Computed values

[r2SCAN meta-GGA] Sc3CoCd (space group P63/mmc): unit cell volume = 209.7 Å³, number of atoms in the cell = 10
[r2SCAN meta-GGA] V2BeH6 (vanadium beryllium hydride) (space group Immm, no. 71): unit cell volume (Z = 2) = 107.1 Å³, volume per atom = 5.950 Å³
[r2SCAN meta-GGA] intermetallic LuHfAu4 (space group P4/mmm, no. 123): unit cell volume = 113.9 Å³, number of atoms in the cell = 6
[PET-MAD-S 1.6 (machine-learned potential)] KMgAsCl6 (space group P312, no. 149): unit cell volume = 253.2 Å³, number of atoms in the cell = 9
[PET-OMat-S (machine-learned potential)] Pd5AgTe (space group P4/mmm): unit cell volume (Z = 1) = 123.0 Å³
[PET-MAD-S 1.6 (machine-learned potential)] Cs2RbI3 (cesium rubidium iodide) (space group I4/mmm, no. 139): unit cell volume = 672.4 Å³, number of atoms in the cell = 12, volume per atom = 56.04 Å³
[r2SCAN meta-GGA] GaSiO2(BO3) (space group P21/c): unit cell volume (32 atoms) = 383.0 Å³
[r2SCAN meta-GGA] TiIn3 (space group I4/mmm): unit cell volume = 168.1 Å³, number of formula units Z = 2, volume per atom = 21.01 Å³
[CHGNet 0.3.0 (machine-learned potential)] tungsten trioxide (WO3) (space group Pm-3m, no. 221): unit cell volume (Z = 1) = 57.76 Å³
[DFT-LDA] PbSi5Ge6 (space group C222, no. 21): unit cell volume = 538.3 Å³, number of atoms in the cell = 24
[r2SCAN meta-GGA] NaIr(SO4)2 (space group P-3, no. 147): unit cell volume (Z = 1) = 145.8 Å³, volume per atom = 12.15 Å³
[r2SCAN meta-GGA] intermetallic La2AgAl (space group P4/mmm, no. 123): unit cell volume = 110.6 Å³, number of formula units Z = 1